Calculated properties

| formula | space group | case | functional | remark | result |
|---|---|---|---|---|---|
| Ca$_2$LaCu$_4$Ga$_2$ | C2/m | neutral vacancy on the calcium sublattice, 27-site supercell | HSE06 | - | electronic DOS in a window of about ±0.4 eV centered on the Fermi energy 0.426 states/eV per atom |
| MnCr$_2$S$_4$ | C2/m | - | r2SCAN | - | elastic stiffness constant C$_{46}$ -12.4 GPa |
| KSbI$_4$ | C2/m | - | PBEsol+D3 | - | bulk modulus B$_0$ 20 GPa |
| eulytite-type Bi$_4$Ge$_3$O$_{12}$ (110) on an orthorhombic YAlO$_3$ (100) substrate | - | - | r2SCAN+rVV10 | - | interface separation energy 1.47 J m⁻²; minimum atom–atom distance between film and substrate 1.86 Å; dipole potential step across the interface -0.55 eV |
| CsZn2PuBr8 | R-3 | - | HSE06 | - | computed bandgap energy 3.19 eV |
| NaY2S3 | Immm | (011) surface | r2SCAN | - | workfunction 1.73 eV |
| Li$_2$CaPbF$_8$ | I-4 | - | r2SCAN | - | electron DOS effective mass 1.2 m_0; effective DOS N$_c$ (T = 300 K) 3.2e+19 cm^-3; hole eff. mass 8.6 m_0; m$_{dh}$* 19 m_0; valence-band effective DOS at 300 K 2e+21 cm^-3; VB1–VB2 splitting 0.00 eV |
| NbAgAu$_2$ | P4/mmm | - | r2SCAN | - | average QTAIM atomic volume of Nb 14.2 Å^3; average QTAIM atomic volume of Ag 16.2 Å^3; average QTAIM atomic volume of Au 19.5 Å^3 |
| Cmc21 MoP2(010) on Fm-3m Tl2PtCl6(100) | - | - | r2SCAN+rVV10 | this method failed a lab check: work of separation | interface separation energy 0.21 J m⁻² |
| BaAg$_2$In$_{10}$ | Fmmm | - | r2SCAN | - | reflectance at 450 nm 78 %; reflectance at 550 nm 79 %; reflectance at 633 nm 79 %; reflectance at 650 nm 79 % |
| Pd$_2$PtSe$_4$ | Imma | - | r2SCAN | - | formation energy from the elements -0.36 eV/atom |
| C12H16Cl2AuN4O2 | P-1 | +1.6% equibiaxial strain in (001), other strain components zero | r2SCAN+D3(BJ) | - | average nearest-neighbour interatomic distance 1.243 Å; shortest Cl nearest-neighbour distance 2.521 Å; longest Cl–neighbour distance in the first coordination sphere 2.710 Å |